Calculated properties

RuO2(101) [P4_2/mnm] on Nd2O2Se(0001) [P-3m1], lattice match 2 by r2SCAN+rVV10 -> shortest interatomic distance across the interface 1.98 Å, interfacial dipole shift 1.46 eV
LaScNi2Sn2 (P-3m1), at 2 GPa by r2SCAN meta-GGA -> density of states within about 0.2 eV of the Fermi energy 0.415 states/eV per atom
HfHo2S5 (Pnma), 600 K by r2SCAN meta-GGA -> intragrain lattice thermal conductivity along a for a grain size of 100 nm 1.1 W m⁻¹ K⁻¹, b-axis lattice thermal conductivity of a single 100 nm grain 1.4 W m⁻¹ K⁻¹, lattice thermal conductivity κL of an individual 100 nm crystallite along the c axis 1.4 W m⁻¹ K⁻¹
Sn2Pt2VSc (Pmn2_1) by r2SCAN meta-GGA -> mean Sc Bader volume 11.2 Å3, mean V Bader volume 12.0 Å3, mean Pt Bader volume 26.9 Å3, mean Sn Bader volume 22.3 Å3
BiLa6As2S3 (C2/m) by r2SCAN+rVV10 -> imaginary dielectric function ε2 (interband only) at 3 eV 6.5, imaginary dielectric function ε2 (interband only) at 5 eV 7.0
ScSiTe3(0001) surface (P-31m), terminated by 3 Te over Si by r2SCAN+rVV10 -> displacement of surface tellurium atoms away from the middle of the slab 0.00 Å
Cu2Au(001) surface (I4_1/amd), 5.7-Å-thick slab by r2SCAN+rVV10+SOC -> theoretical E_gap 0.00 eV
LiRbSbCl6 (P312) by r2SCAN+rVV10 -> volume per atom 29.8 Å³/atom
perovskite RhCaO3 (Pnma) by r2SCAN meta-GGA -> volume per atom 11.3 Å³/atom
Zr3Mg3Sc2 (Amm2) by r2SCAN meta-GGA -> plasma frequency 1.34 eV, Fermi-surface rms average of vF 1.53 ×10⁵ m/s, bulk resistivity × electron mean free path 45.7 ×10⁻¹⁶ Ω m², lowest free-carrier plasma energy 1.12 eV, plasma frequency along the direction where it is highest 1.58 eV, ρλ product along the best axis 35.4 ×10⁻¹⁶ Ω m²
Ba3P2O8(0001) [R-3m]/AlN(11-20) [P6_3mc] junction by r2SCAN+rVV10 with HSE06 band edges -> valence band offset Ev(Ba3P2O8) − Ev(AlN) -1.77 eV, conduction band offset Ec(Ba3P2O8) − Ec(AlN) -0.35 eV
LaCaSb (I4/mmm) by r2SCAN+rVV10 -> volume per atom 31.8 Å³/atom
AgCo2Al3 (P4/mmm) by DFT (PBEsol) -> density of states within about 0.2 eV of the Fermi energy 0.515 states/eV per atom, polycrystalline shear modulus in the Voigt-Reuss-Hill approximation 67.73 GPa, VRH Young's modulus 176.7 GPa, second-order elastic constant C11 262.9 GPa, second-order elastic constant C12 90.91 GPa, second-order elastic constant C13 129.1 GPa
CoZn3Te5 (P3) by r2SCAN+rVV10 -> formation energy from the elements -0.38 eV per atom
Zn4Sn3SiP8 (C2) by vdW-DF-cx (remark: doubtful: it includes the strain energy of another functional's geometry) -> energy relative to the composition-weighted average of ZnSnP2 and ZnSiP2 in their I-42d forms 12.32 meV atom⁻¹
BaMgZnO3 (Cmcm) by r2SCAN meta-GGA -> E(VB) − E(VB−1) 0.05 eV